CuAl in P-6m2, No. 187
functional: RPBE
ΔH_f: -0.14 eV per atom
experimental value: CuAl (η2, C2/m): formation enthalpy = -39.9 kJ/mol

GeCrTe3 in R-3, No. 148, nanosheet, 2 monolayers
functional: PBE+D3(BJ)
energy of cleavage: 0.45 J m-2

BaMgBiAs in I4/mmm
functional: r2SCAN+rVV10
lowest plasma energy ħω_p over all polarisations: 0.10 eV
flat-surface solar absorptance: 52 %
quasi-static Q_LSPR (−ε_1/ε_2) at 633 nm: 0.00
R at 633 nm: 20 %

Cu3NbSe3S in R3m
functional: r2SCAN
density: 5.18 g/cm^3
formation energy ΔE_cp relative to the most competing phases: -1 meV atom⁻¹
atomisation energy per atom: 4.22 eV per atom

RuSrPH in P4/nmm, No. 129
functional: r2SCAN+rVV10
average volume per atom: 17.0 A^3/atom

ThCr2Si2-type Co2LaSi2
functional: r2SCAN
magnetization M: 0.00 μ_B/atom

WNiTe in P21/m, No. 11
functional: PBE
density: 10.18 g/cm^3
formation energy ΔE_cp relative to the most competing phases: 140 meV atom⁻¹
atomisation energy per atom: 5.18 eV per atom
total DOS at the Fermi energy: 0.55 per eV per atom

HgBeS2 in P-4m2, No. 115
functional: LDA
bulk modulus B_0: 82 GPa

yttrium phosphide (YP) in Fm-3m, No. 225
functional: r2SCAN
density of states N(E) averaged over approximately E_F ± 0.2 eV: 0.075 states/eV per atom

tin dioxide (SnO2) in P3221, No. 154, (0001) face, thickness t = 6.3 Å
functional: r2SCAN
surface ionization potential: 8.03 eV
experimental value: SnO2 (P42/mnm): surface ionisation energy = 7.9 eV (valence band maximum relative to vacuum)

VTi3Si4 in Pmmm, No. 47, biaxially strained by +1.5% in the (010) plane
functional: MACE-MPA-0 (machine-learned potential)
average volume per atom: 14.0 A^3/atom

WMo3N4 in P-6m2
functional: PBEsol
remark: without LO-TO splitting
highest Γ-point phonon frequency: 630 cm^-1

3R-tungsten disulfide, nanosheet, 4 monolayers
functional: PET-MAD-S 1.6+D3(BJ) (machine-learned potential)
energy of cleavage: 0.57 J m-2

GaNbO4 in I41md
functional: r2SCAN
bulk modulus B_0: 222 GPa

tantalum nitride (TaN), film with its surfaces parallel to the (11-20) planes, roughly 7 Å in thickness, outermost Ta sites occupied by W
functional: PBEsol
work function: 4.84 eV

BaS3 in P-421m, -2% biaxial strain in the (110) plane
functional: PBEsol
bulk modulus B_0: 48 GPa